Computed values

formula  space group  system  method  calculated band gap [eV]
NbNiGe  F-43m  at the lattice parameters of NbNiSn  r²SCAN  0.00